First-principles data

C₁₂H₈Cl₂CuN₄ in P2₁/c was studied in r2SCAN+rVV10, where its distance to the convex hull equals 309 meV/atom, its cohesive energy per atom equals 5.09 eV atom⁻¹ and its theoretical density equals 1.85 g cm⁻³.
Within r2SCAN+rVV10, YbK₂I₄ in I4/mmm is found to have a conduction-band effective mass of 0.48 m_0.